Simulation summary

Crystal  Symmetry  Case  Theory  Cleavage energy [J/m2]
WReS4  Cm  sheet, 1 layer  r2SCAN+D3(BJ)  0.47